First-principles data

Ca3Pd8Sb (R3m) / r2SCAN / Ca 3d partial density of states at the Fermi level per eV per Ca atom 0.19 / Pd 4d partial density of states at the Fermi level per eV per Pd atom 0.57 / Sb 5s partial density of states at the Fermi level per eV per Sb atom 0.033 / Sb 5p partial density of states at the Fermi level per eV per Sb atom 0.88
TiNbC (Cm) / r2SCAN (remark: doubtful: the cell and its end members may not have kept one structure) / formation energy referenced to the P-3m1 phases of Nb2C and Ti2C -2.157 meV per atom